Computed values

| Formula | Space group | Method | Remark | Result |
|---|---|---|---|---|
| orthorhombic Ba₂CoO₃ | Immm, orthorhombic | HISS | other calculations of this phase find no net moment | magnetic moment 1.00 μB/formula unit |
| trigonal SnVS₃Se | P3m1, trigonal | DFT-LDA | - | magnetic moment per formula unit 0.00 μB |
| monoclinic Cs₂AlBS₄ | P2/c, monoclinic | r²SCAN+rVV10 | - | total spin moment 0.00 μB/formula unit |
| trigonal HgGaIO₆ | P3̄1c, trigonal | r²SCAN+rVV10 | - | net magnetic moment 0.00 μB per formula unit |
| monoclinic Ba₂Al₂O₅ | C2/m, monoclinic | r²SCAN | - | total magnetic moment 0.00 μB per formula unit |
| rhombohedral EuNbN₂ | R3̄m, rhombohedral | GGA-PBE | - | total spin moment 0.00 μB per formula unit |
| trigonal Sr₄C₁₃P₂ | P3̄, trigonal | r²SCAN+rVV10 | - | magnetic moment 0.00 μB per formula unit |
| orthorhombic AgGa | Pnma, orthorhombic | r²SCAN | - | net magnetic moment 0.00 μB per formula unit |
| rhombohedral Tl₄SnTe₃ | R3̄m, rhombohedral | r²SCAN+rVV10 | - | total spin moment 0.00 μB/formula unit |
| monoclinic Li₈Ba₃Sr₃Si₄N₁₂ | P2, monoclinic | r²SCAN+rVV10 | - | total spin moment 0.00 μB/formula unit |
| rhombohedral Na₂Li₃Fe₅O₁₀ | R3̄m, rhombohedral | r²SCAN+U+rVV10 | the magnetic order is undecided | total magnetic moment per formula unit 0.00 μB |
| GdPd2SiGe | Cmcm | HISS | another spin order may be lower | net magnetic moment 7.15 μB per formula unit |
| tetragonal Ti₄CoHg | P4/mmm, tetragonal | PBEsol+SOC | doubtful: the run may have ended in a false, metastable or unconverged electronic or spin state | net moment 0.00 μB/formula unit |
| Co2PtCu | Pmmm | GGA-PBE | another spin order may be lower | magnetic moment 3.90 μB/formula unit |
| orthorhombic NiPd₄In | Cmmm, orthorhombic | GGA-PBEsol | another spin order may be lower | net magnetisation per formula unit 0.68 μB |
| tetragonal CuMg₂InTe₄ | I4̄2m, tetragonal | r²SCAN+rVV10 | - | total magnetic moment per formula unit 0.00 μB |